PdPtGe in P4/nmm by DFT-r2SCAN => mean atomic volume 15.9 Å³ per atom
Sn6Mn4La in No. 121 by DFT-r2SCAN => maximum spin moment within an atomic sphere 3.39 Bohr magnetons, min E(other magnetic orders) − min E(altermagnetic orders) -40 meV per magnetic atom
Te4S in No. 154, temperature: 300, bands: hse06, carriers: electrons, doping: 19 by AMSET without the carriers' screening of phonons (r2SCAN's bands fitted to HSE06's, with spin-orbit coupling) => Seebeck coefficient calculated with AMSET at 300 K and an electron concentration of 10¹⁹ cm⁻³ -244 μV/K, (S²σ)_max (n-type, T = 300 K, AMSET) 18.6 μW/(cm K²), peak n-type thermoelectric power factor S²σ at 300 K along the most favorable axis, from AMSET 19.2 μW/(cm K²), ratio of the maximum n-type power factor along the best axis to the worst-axis power factor at the same carrier concentration (AMSET, 300 K) 1.1, peak n-type ZT at 300 K with an assumed lattice thermal conductivity 0.42
Ti6O in P-31m by SevenNet-l3i5 (machine-learned potential) => lowest optical phonon frequency at Γ (imaginary shown as negative) 129.8 cm⁻¹
Mn3Fe2Ge3O12 in Ia-3d by r2SCAN+U and HSE06 => maximum polar LO phonon wavenumber 808 cm⁻¹
PdTa4 in No. 87 by HISS => mean atomic volume 17.4 Å³ per atom
SnNi5Mn2 in No. 55 by DFT-r2SCAN => ΔHf -0.19 eV atom⁻¹
Li7Mg6Pd6AgSn7 in R3 by r2SCAN+rVV10 => crystal density 6.33 g/cm^3, energy relative to competing phases 3 meV atom⁻¹, atomisation energy per atom 3.39 eV atom⁻¹, N(EF) 0.27 per eV per atom
CoNiGe4 in P4/mmm, (112) surface, no spin by DFT-r2SCAN => surface energy σ 1.11 J/m2
ZnAl2Se4 in I-4, Se vacancy by DFT-HSE06 => (+2/0) transition level above the valence band 1.31 eV, (+2/0) transition level below the conduction band 1.99 eV
Zr4AlS8 in No. 216 by DFT-r2SCAN => number of electrons in occupied 3p states per Al atom 1.5, number of electrons in occupied 4d states per Zr atom 2.8, number of electrons in occupied 3p states per S atom 4.6, S 3p-band center vs. EF (occupied states) -4.23 eV
C9H15GdO12 in Cc, C 1s core level, reference: graphite, in space group 194 by DFT-r2SCAN => VBM-referenced binding energy (BE) 283.93 eV, XPS binding energy shift -0.47 eV, initial-state component of the XPS chemical shift -1.48 eV, relaxation contribution to the binding energy shift 1.01 eV
ScHfZrTi5 in Amm2 by DFT-r2SCAN => ΔHf 0.04 eV atom⁻¹
Ga2SbP in No. 122 by evGW0 from r2SCAN => minimum direct band gap (evGW0) 1.92 eV
Au11BaSi in No. 12 by DFT-r2SCAN => Vzz(Ba) -1.26 ×10²¹ V/m², electric field gradient asymmetry η at the barium nucleus 0.59, magnitude of e²qQ/h at the Ba site 7.18 MHz, highest zero-field quadrupole resonance frequency of the Ba nuclei 3.79 MHz, Vzz(Si) -4.11 ×10²¹ V/m², electric field gradient asymmetry η at the silicon nucleus 0.65
hexagonal NbN(10-10) on a MgO(100) substrate by r2SCAN+rVV10 (remark: this method failed a lab check: work of separation) => work of separation W_sep 2.20 J/m2